Calculated properties

- monoclinic CaSmCuCoO₆ in Cm, #8: r2SCAN cell volume V (Z = 2) 212.2 Å³